Within r²SCAN+rVV10 with HSE06 band edges, niobium pentoxide (100) covered by ThRh3 (111) (remark: this method failed a lab check: a barrier's change between two metals on one substrate) is found to have an n-type Schottky barrier of 0.45 eV and a p-type Schottky barrier of 3.66 eV.